DFT results

With DFT-HSE06, we obtain for Ti3P4 (Pnma) a volume of the unit cell (Z = 4) of 445.4 Å³.
With DFT-r2SCAN, we obtain for La₅Au₄In (P4/mmm) a volume of the conventional unit cell of 276.2 Å³ and a number of formula units Z of 1.